formula  space group  system  functional  result
SrP7(10-1)  P21/c  top layer Sr, then P  DFT-r2SCAN  Sr surface-atom displacement along the outward normal, referenced to the slab center -0.44 Å
gallium(III) nitride(11-20)  -  top layer GaN, then GaN  DFT-r2SCAN  Ga surface-atom displacement along the outward normal, referenced to the slab center -0.21 Å; N surface-atom displacement along the outward normal, referenced to the slab center 0.01 Å
CaBa2Si2O6(01-15)  R-3m  top layer BaO, then SiO2  DFT-r2SCAN  Ba surface-atom displacement along the outward normal, referenced to the slab center -0.55 Å; O surface-atom displacement along the outward normal, referenced to the slab center -0.29 Å
TiCe3Sb5(10-10)  P63/mcm  top layer Ce, then Sb  r²SCAN+rVV10  Ce surface-atom displacement along the outward normal, referenced to the slab center -0.26 Å